{"formula": "GaMgF5", "sg": "C2/c", "xc": "DFT-HSE06", "conventional cell volume [Å³]": 336.1, "number of atoms in the cell": 28, "volume per atom [Å³]": 12.00}